Simulation summary

## Ir2Mg5Sr (space group Immm)
r2SCAN results
shear modulus: 30.1 GPa
elastic modulus: 76.0 GPa
Poisson's ratio σ: 0.27
volumetric mass density: 5.57 g/cm3
K: 52.9 GPa
A^U: 0.71

## Au4Sn3Sb (space group I4/mmm)
r2SCAN results
shear modulus: 16.1 GPa
elastic modulus: 45.5 GPa
Poisson's ratio σ: 0.41
volumetric mass density: 11.4 g/cm3
K: 84.8 GPa
A^U: 14

## Sn2Co3Ti2 (space group R3m)
r2SCAN results
shear modulus: 72.7 GPa
elastic modulus: 188 GPa
Poisson's ratio σ: 0.29
volumetric mass density: 7.98 g/cm3
K: 150 GPa
A^U: 0.10

## Al3Hf2C4 (space group P63/mmc)
r2SCAN results
shear modulus: 169 GPa
elastic modulus: 398 GPa
Poisson's ratio σ: 0.18
volumetric mass density: 7.65 g/cm3
K: 206 GPa
A^U: 0.04